Calculated properties

| Crystal | Symmetry | System | Method | Result |
|---|---|---|---|---|
| C2 La1 | Fm-3m | - | r²SCAN | density of states within about 0.2 eV of the Fermi level 0.860 states/eV per atom; mean Fermi velocity 5.284 10⁵ m/s |
| CaV2O6 | C2/m | -1.5% biaxial strain in the (001) plane | vdW-DF3-opt1 | theoretical band gap 2.88 eV |